r²SCAN+U+rVV10 predicts that NiReSbO7 (P-3) has a ΔH_f of -1.6 eV atom⁻¹.
hybrid DFT (HSE06) predicts that a Zn self-interstitial (Zn_i) in BaZnO2 (P3121) (remark: further charges may be stable) has an E(2+/0) - E_VBM of 2.98 eV and an E_CBM - E(2+/0) of 0.96 eV.
HSE06 with spin–orbit coupling predicts that holes in LiAl(PO4)(OH) (P-1) has a Seebeck coefficient S at T = 600 K and doping concentration 1e+18 cm⁻³ of 794 μV/K, a Seebeck coefficient S at T = 600 K and doping concentration 1e+19 cm⁻³ of 596 μV/K, a Seebeck coefficient S at T = 600 K and doping concentration 1e+20 cm⁻³ of 398 μV/K and a Seebeck coefficient S at T = 600 K and doping concentration 1e+21 cm⁻³ of 200 μV/K.
DFT (r2SCAN) gives Ca2ScRh5B2 (P4/mbm) a hyperbolic spectral bandwidth Δ(ħω) of 0.00 eV and an interband ε_2 averaged over 800–2500 nm of 32.
DFT (r2SCAN) gives Mg2NiCu3 (01-12) (R-3m) (terminated by 2 Cu, with Mg beneath) a work function φ of 4.3 eV.
r²SCAN with spin–orbit coupling predicts that CB electrons in GaV3O9 (C2/c) has a peak thermoelectric power factor per relaxation time at room temperature of 7.4 ×10¹⁰ W/(m K² s), a peak thermoelectric power factor per relaxation time at 600 K of 9.5 ×10¹⁰ W/(m K² s) and a peak thermoelectric power factor per relaxation time at 900 K of 10 ×10¹⁰ W/(m K² s).
r²SCAN+rVV10 gives K2CdZn2Te4 (C2/m) an electron mass parallel to the b-axis of 0.32 mₑ, an electron effective mass along a direction 7° from [001] of 0.68 mₑ and an electron mass in a direction 7° away from the perpendicular to the b–c plane of 3.3 mₑ.
hybrid DFT (HSE06) predicts that Cs3FeBr5 (I4/mcm) has a calculated minimum direct band gap of 3.51 eV.